{"formula": "BaCuTe2O7", "sg": "Ama2", "case": "neutral Te vacancy, site 4b at 0.25 0.43 0.24, Te-rich", "xc": "r2SCAN meta-GGA", "unrelaxed formation energy [eV]": 8.51, "change of net moment [μB]": 2}